Simulation summary

Sr2C7P (P-1), wavelength: 633, thickness: 10 by r2SCAN meta-GGA -> reflectance difference between polarizations at 633 nm 11 points
hexagonal CaBC7 (P-6m2, #187), wavelength: 633, thickness: 10 by DFT (PBEsol) -> reflectance difference between polarizations at 633 nm 7 points
In11Ta4F24 (P-1), wavelength: 633, thickness: 10 by r2SCAN+rVV10 -> reflectance difference between polarizations at 633 nm 31 points